Calculated properties

formula & space group & method & result \\
\hline
Ba₃Bi₂O₆ & P1̄, triclinic & r²SCAN & dimensionless Fröhlich hole–phonon coupling constant 8.54; ⟨ħω_LO⟩ 33 meV \\
GaAlS₃ & Cmc2₁, orthorhombic & r2SCAN+rVV10 and r2SCAN & dimensionless Fröhlich hole–phonon coupling constant 1.50; h⁺ polaron binding energy 77 meV; hole polaron effective mass 1.6 m_e; ⟨ħω_LO⟩ 50 meV \\
NaScP₂O₇ & P2₁/c, monoclinic & r²SCAN & dimensionless Fröhlich hole–phonon coupling constant 7.18; ⟨ħω_LO⟩ 70 meV \\
γ-SeO₂ & - & r2SCAN+rVV10 and r2SCAN & dimensionless Fröhlich hole–phonon coupling constant 4.20; h⁺ polaron binding energy 271 meV; ⟨ħω_LO⟩ 61 meV \\